First-principles data

r²SCAN+rVV10 gives Cmc21 ZrGeTe4(010) on Cmm2 V2MoO8(010) a work of separation of 0.441 J/m² and a shortest distance across of 2.10 Å.

r2SCAN gives LaY2Cu2 [P4/mbm] a nearest neighbours (Cu–Cu) of 2.61 Å, a nearest neighbours (Y–Cu) of 2.96 Å and a nearest neighbours (La–Cu) of 3.16 Å.

r²SCAN+rVV10 predicts that tetragonal ordered InSb₀.₅P₀.₅ [#122] (remark: without LO-TO splitting) has a top optical phonon of 315 cm-1.

r2SCAN gives trigonal C2 Hf1 S2 Zr3 [#156] a states at the Fermi level per eV per atom of its element (Hf 5d) of 0.23, a states at the Fermi level per eV per atom of its element (Zr 4d) of 0.31, a states at the Fermi level per eV per atom of its element (C 2p) of 0.030 and a states at the Fermi level per eV per atom of its element (S 3p) of 0.030.